Q: What does PBE+D3(BJ) give for SnO2 in P6222, #180?
A: The volume of the conventional unit cell is 205.8 Å³, the number of formula units Z is 3 and the volume per atom is 22.87 Å³.

Q: What does r²SCAN give for Ti2WSn in P4/mmm, #123?
A: The unit cell volume is 68.92 Å³, the number of formula units Z is 1 and the volume per atom is 17.23 Å³.